DFT results

crystal & space group & method & result \\
\hline
CaPuI6 & R-3 & r2SCAN+rVV10 & volume of the conventional unit cell (hexagonal axes, Z = 3) 999.6 Å³; volume per atom 41.65 Å³ \\
SrMgIn$_{2}$Ga$_{2}$ & P$\bar{3}$m1 & PET-OMat-S (machine-learned potential) & volume of the conventional unit cell 149.0 Å³; number of formula units Z 1 \\
W$_{2}$HI$_{2}$Br$_{3}$ & Ama2 & r2SCAN+U+rVV10 & volume of the conventional unit cell 1008 Å³; number of formula units Z 4 \\
silicon(IV) selenide & Fdd2 & SevenNet-l3i5 (machine-learned potential) & volume of the conventional unit cell 2304 Å³; number of atoms in the cell 72 \\
La$_{3}$O$_{3}$(O$_{2}$)$_{2}$ & C2/m & r2SCAN meta-GGA & volume of the conventional unit cell 611.6 Å³; number of atoms in the cell 40 \\
YNi$_{4}$Sn & F$\bar{4}$3m & r2SCAN meta-GGA & volume of the conventional unit cell 342.5 Å³; number of atoms in the cell 24 \\
LaCoAl$_{6}$ & P4/mmm & DFT (PBEsol) & volume of the conventional unit cell 145.9 Å³; number of formula units Z 1; volume per atom 18.24 Å³ \\
SnGe & F-43m & DFT (PBE) & volume of the conventional unit cell 239.9 Å³; number of atoms in the cell 8 \\
Fe$_{6}$Ga$_{2}$B & P$\bar{6}$2m & r2SCAN meta-GGA & volume of the conventional unit cell (9 atoms) 104.4 Å³; volume per atom 11.60 Å³ \\
Ca$_{2}$Pt$_{4}$InSb$_{3}$ & P$\bar{4}$m2 & r2SCAN meta-GGA & volume of the conventional unit cell (Z = 1) 223.1 Å³ \\
LiBeN & I$\bar{4}$ & r2SCAN meta-GGA & volume of the conventional unit cell 211.8 Å³; number of atoms in the cell 30 \\
omega-phase titanium & - & r2SCAN meta-GGA & volume of the conventional unit cell 51.45 Å³; number of atoms in the cell 3; volume per atom 17.15 Å³ \\
Ga$_{3}$PSb$_{2}$ & Imm2 & r2SCAN meta-GGA & volume of the conventional unit cell (12 atoms) 308.0 Å³ \\
stannite CZSiS & - & r2SCAN+rVV10 & volume of the conventional unit cell (Z = 2) 282.9 Å³; volume per atom 17.68 Å³ \\
HfTiRuRh & F-43m & r2SCAN meta-GGA & volume of the conventional unit cell (Z = 4) 253.1 Å³ \\
TaRuAgNi & Pmmm & DFT-LDA & volume of the conventional unit cell 55.51 Å³; number of formula units Z 1; volume per atom 13.88 Å³ \\
AuCuSn2 & Imm2 & optB88-vdW & volume of the conventional unit cell 353.2 Å³; number of atoms in the cell 16 \\
orpiment (As2S3) & P21/c & PET-OMat (a learned potential that was trained on PBE), at its own relaxed structure and not DFT's & volume of the conventional unit cell (20 atoms) 597.6 Å³ \\
NbPd & P4/mmm & SCAN+rVV10 & volume of the conventional unit cell 31.63 Å³; number of formula units Z 1; volume per atom 15.82 Å³ \\
ZrZnIn & Cmmm & r2SCAN meta-GGA & volume of the conventional unit cell (Z = 4) 235.0 Å³ \\
LiSrSb & P6$_{3}$/mmc & r2SCAN meta-GGA & volume of the conventional unit cell 169.1 Å³; number of formula units Z 2; volume per atom 28.18 Å³ \\
Nb$_{4}$AlN$_{5}$ & R$\bar{3}$m & MACE-MPA-0 (machine-learned potential) & volume of the conventional unit cell (hexagonal axes) 314.7 Å³; number of atoms in the cell 30 \\
BiMo$_{2}$O$_{7}$ & P2$_{1}$ & r2SCAN+rVV10 & volume of the conventional unit cell (Z = 6) 795.0 Å³ \\
SiSBr2 & C2/m & vdW-DF & volume of the conventional unit cell 462.4 Å³; number of atoms in the cell 16 \\